Within r²SCAN, SrCaHfTiO6 (F-43m) is found to have a largest electrons' part of the Pockels coefficient of 0.06 pm/V and a refractive index of 2.174.

MgNaRbP2O7 (Cmc2_1) was studied in r²SCAN, where its largest electrons' part of the Pockels coefficient equals 0.48 pm/V.

Ba3Sr4B3O9F5 (P6_3mc) was studied in r²SCAN, where its largest electrons' part of the Pockels coefficient equals 0.16 pm/V.

ClO2GeF5 (C222_1) was studied in r2SCAN and r2SCAN+rVV10, where its largest electrons' part of the Pockels coefficient equals 2.45 pm/V.